We ran r2SCAN+rVV10 on MnIrB$_{4}$ in Pmm2 and found that its cell volume is 51.48 Å³ and its number of atoms in the cell is 6.